Computed values

Calculations on substitutional nitrogen on the selenium site in ordered Mg0.2Cd0.8Se (I-4, #82) (site 8g at 0.1 0.8 0.76, in the growth that favours it most) with r²SCAN+rVV10 with HSE06 band edges yield an E_form at the VBM (q = +2) of 3.35 eV, an E_form at the VBM (q = +1) of 3.35 eV, an E_form at the VBM (q = 0) of 3.37 eV and an E_form at the VBM (q = -1) of 3.71 eV.

With DFT-LDA, we obtain for a (101) thin film of Au1 Ir1 Sn4 (about 11 Å thick ({111} on the underlying cubic axes), with Ge for the outermost Sn) a near-Fermi-level density of states (DOS, window half-width ≈ 0.2 eV) of 0.412 states/eV per atom.